With r2SCAN+SOC, we obtain for Ta4ZrRh in P4/mmm a unit-cell volume (6 atoms) of 107.9 Å³.
With DFT (PBE), we obtain for Au3Cu3Sn2 in P-6m2 a unit-cell volume of 140.9 Å³ and a number of formula units Z of 1.
With DFT (PBE), we obtain for BaCo<sub>2</sub>SbAsO<sub>8</sub> in R3 a unit-cell volume (hexagonal axes, 39 atoms) of 566.6 Å³.
With PET-OMat-S (machine-learned potential), we obtain for Mg2TeS in Pm a unit-cell volume of 338.5 Å³, a number of formula units Z of 3 and a volume per atom of 28.20 Å³.
With PBE+D3(BJ), we obtain for 2H-tin disulfide a unit-cell volume (3 atoms) of 67.47 Å³ and a volume per atom of 22.49 Å³.
Calculations on zinc tetrafluoroborate in C2/m with r2SCAN+rVV10 yield a unit-cell volume of 248.4 Å³ and a number of atoms in the cell of 22.
With SevenNet-l3i5 (machine-learned potential), we obtain for Ge3SSeTe in P3m1 (remark: doubtful: it relaxed to a cell whose proportions differ from the given one's by over 8%) a unit-cell volume of 147.8 Å³, a number of formula units Z of 1 and a volume per atom of 24.63 Å³.
Calculations on InGa<sub>4</sub>AlAs<sub>3</sub>N<sub>3</sub> in P1 with DFT (r2SCAN) yield a unit-cell volume of 202.1 Å³ and a number of formula units Z of 1.
Calculations on Ta<sub>2</sub>Te<sub>3</sub> in C2/m with rev-vdW-DF2 yield a unit-cell volume (20 atoms) of 525.2 Å³.
With PET-OMAD-S+D3(BJ) (machine-learned potential), we obtain for indium sulfide in R-3c a unit-cell volume (hexagonal axes) of 641.3 Å³, a number of atoms in the cell of 30 and a volume per atom of 21.38 Å³.
Calculations on BaHgSe<sub>2</sub> in R-3m with DFT (PBEsol) yield a unit-cell volume (hexagonal axes) of 512.7 Å³ and a number of formula units Z of 3.
With r2SCAN+U+rVV10, we obtain for TlCrI<sub>4</sub> in C2/c a unit-cell volume of 1073 Å³ and a number of atoms in the cell of 24.
Calculations on LiB<sub>2</sub>CN in Pbcm with r2SCAN+rVV10 yield a unit-cell volume of 170.4 Å³, a number of atoms in the cell of 20 and a volume per atom of 8.520 Å³.
With MACE-MPA-0 (machine-learned potential), we obtain for ordered Ta<sub>0.6</sub>Nb<sub>0.4</sub> in C2/m a unit-cell volume (10 atoms) of 183.2 Å³.
Calculations on Ca<sub>8</sub>PN<sub>4</sub> in F-43m with DFT (PBEsol) yield a unit-cell volume (52 atoms) of 1144 Å³.
With MS-PBEl, we obtain for BaLaAuGa in F-43m a unit-cell volume (Z = 4) of 471.0 Å³.
Calculations on scandium vanadate in Cmcm with DFT (LDA) yield a unit-cell volume (Z = 4) of 299.1 Å³ and a volume per atom of 12.46 Å³.
With GFN1-xTB (tight binding), we obtain for copper in I4/mmm a unit-cell volume (2 atoms) of 28.27 Å³.
With SevenNet-0 (machine-learned potential), we obtain for TiRu<sub>7</sub> in P-6m2 a unit-cell volume of 114.4 Å³ and a number of formula units Z of 1.
With DFT (r2SCAN), we obtain for magnesium hafnate in R3c a unit-cell volume (hexagonal axes, 30 atoms) of 337.4 Å³.
With DFT (LDA), we obtain for WTaSe3Te in P3m1 a unit-cell volume (Z = 1) of 127.3 Å³.
Calculations on V6Mo5Rh in Immm with DFT (r2SCAN) yield a unit-cell volume (24 atoms) of 339.1 Å³ and a volume per atom of 14.13 Å³.
Calculations on Hf<sub>5</sub>PdSb<sub>3</sub> in P6<sub>3</sub>/mcm with DFT (r2SCAN) yield a unit-cell volume (18 atoms) of 369.2 Å³.
Calculations on PtPd<sub>3</sub>Ge<sub>2</sub>Si<sub>2</sub> in P4mm with DFT (PBEsol) yield a unit-cell volume of 118.3 Å³, a number of formula units Z of 1 and a volume per atom of 14.79 Å³.
Calculations on Cs3VO4 in Imm2 with SG4 yield a unit-cell volume (16 atoms) of 380.6 Å³.
Calculations on Co<sub>3</sub>NiRu<sub>4</sub> in Im-3m with MACE-MPA-0 (machine-learned potential) yield a unit-cell volume of 200.6 Å³ and a number of formula units Z of 2.
With Stillinger-Weber (force field), we obtain for Cd2HgZnS4 in R3m a unit-cell volume (hexagonal axes) of 564.0 Å³ and a number of formula units Z of 3.
Calculations on Ni<sub>2</sub>CuAl<sub>3</sub> in P-3m1 with HSE12s yield a unit-cell volume of 72.73 Å³ and a number of atoms in the cell of 6.
With DFT (r2SCAN), we obtain for La<sub>3</sub>RhAl in C2/m a unit-cell volume (Z = 4) of 577.0 Å³.
With DFT (PBE), we obtain for K<sub>2</sub>ZnO<sub>2</sub> in I4/mmm a unit-cell volume (10 atoms) of 210.6 Å³ and a volume per atom of 21.06 Å³.
With DFT (r2SCAN), we obtain for LiMg<sub>3</sub>Zn in R3m a unit-cell volume (hexagonal axes, 15 atoms) of 283.2 Å³.
Calculations on BaCdPt<sub>2</sub>In in F222 with HISS+SOC yield a unit-cell volume of 478.4 Å³ and a number of formula units Z of 4.